{"formula": "tetragonal AgCd2InS4", "sg": "I-42m", "case": "Mg_In, Δμ at the growth limit of lowest defect ΔHf", "xc": "r2SCAN+rVV10 with HSE06 band edges", "energy of formation for net charge +1 with the electron chemical potential at the VBM [eV]": 1.78, "energy of formation for net charge 0 with the electron chemical potential at the VBM [eV]": 1.40, "energy of formation for net charge -1 with the electron chemical potential at the VBM [eV]": 1.50}